Formula, Symmetry, Case, Theory, Remark, Theoretical band gap [eV], observed
ramsdellite TiO₂, -, -1.2% uniaxial strain along [001], SCAN0, -, 5.21, "unstrained TiO2 (phase not stated): band gap 3.03 eV (0 K, direct)"
orthorhombic HoOCl, "Pmmn, orthorhombic", -, HSE, 4f levels left out, 6.53, -
monoclinic Y₂Bi₂O₇, "P2₁, monoclinic", -, r²SCAN, -, 0.23, -
trigonal LiPbRhF₆, "P3̄1c, trigonal", -, HSE, -, 3.99, -
monoclinic Na₂SrThTe₄, "P2/m, monoclinic", -, HSE, -, 1.88, -
rhombohedral La₂S₃, "R3̄c, rhombohedral", -, HSE, -, 3.63, La2S3 (phase not stated): band gap 2.77 eV
orthorhombic AlCrSe₃, "Cmc2₁, orthorhombic", -, HSE, -, 1.24, -
cubic Rb₃BiO₃, "P2₁3, cubic", -, HSE, -, 4.25, -
tetragonal MgCdTe₂, "P4̄m2, tetragonal", -, G0W0 with spin-orbit coupling, -, 2.53, -
hexagonal CsRbLa₂O₄, "P6̄m2, hexagonal", "(112̄0)-oriented surface, 9.3 Å film", N12, -, 1.07, -
B-Ta2O5, C2/c, -2% biaxial strain in the (100) plane, GGA-PBEsol, -, 3.03, unstrained Ta2O5 (phase not stated): band gap 3.9 eV
NaCl-type BaSe, -, -, B3PW91, -, 3.22, "band gap 3.42 eV (NaCl type, single crystal, 2 K, indirect, X conduction band to Gamma valence band)"